CoMnFeO4 (C2/c); PBE+U; total spin moment: 6.00 μB/formula unit